First-principles data

When interstitial Zn in spinel ZnIn2O4 [Fd-3m] (in the growth that favours it most) is calculated with r²SCAN with HSE06 band edges (remark: further charges may be stable), the formation energy for EF in the middle of the band gap is -1.16 eV.